First-principles data

## orthorhombic Mo2S3Se [#31], two-dimensional structure, 2 layers
PBE+D3(BJ) results
cleavage energy: 0.6 J/m2

## monoclinic Hf2ZrSe3Te3 [#8], two-dimensional structure, 1 layer
PBE+D3(BJ) results
cleavage energy: 0.4 J/m2

## monoclinic iron niobium selenide (FeNbSe4) [#8], two-dimensional structure, 3 layers
r2SCAN+rVV10 results
remark: doubtful: it includes the strain energy of another functional's geometry
cleavage energy: 0.3 J/m2

## tetragonal magnesium tin oxide (MgSn3O4) [#107], two-dimensional structure, 1 layer
PBE+D3(BJ) results
cleavage energy: 0.5 J/m2

## monoclinic HfPtSe2Te2 [#6], two-dimensional structure, 1 layer
PBE+D3(BJ) results
cleavage energy: 0.5 J/m2

## trigonal HfSSe [#156], two-dimensional structure, 3 layers
PBE+D3(BJ) results
cleavage energy: 0.5 J/m2

## rhombohedral Sb2Se2Te [#166], two-dimensional structure, 1 layer
r2SCAN+D3(BJ) results
cleavage energy: 0.3 J/m2

## monoclinic SnGeSeTe [#11], two-dimensional structure, 1 layer
rev-vdW-DF2 results
remark: doubtful
cleavage energy: 0.5 J/m2

## 3R-NbS2 [#160], two-dimensional structure, 2 layers
PBE+D3(BJ) results
cleavage energy: 0.6 J/m2

## monoclinic magnesium zinc chloride (Mg2ZnCl6) [#12], two-dimensional structure, 2 layers
LDA results
cleavage energy: 0.2 J/m2

## hexagonal gallium sulfide (GaS) [#187], two-dimensional structure, 1 layer
MACE-MPA-0+D3(BJ) (machine-learned potential) results
cleavage energy: 0.3 J/m2

## monoclinic indium sulfide (InS) [#12], two-dimensional structure, 3 layers
r2SCAN+D4 results
cleavage energy: 0.4 J/m2

## orthorhombic lanthanum telluride (LaTe3) [#63], two-dimensional structure, 1 layer
PBE+D3(BJ) results
remark: doubtful
cleavage energy: 0.5 J/m2

## monoclinic GeP [#12], two-dimensional structure, 2 layers
PBE+D3(BJ) results
cleavage energy: 0.6 J/m2

## orthorhombic In2ClBr [#38], two-dimensional structure, 3 layers
rev-vdW-DF2 results
cleavage energy: 0.3 J/m2

## 4H-CdI2 [P63mc], sheet, 3 layers
PBE+D3(BJ) results
cleavage energy: 0.2 J/m2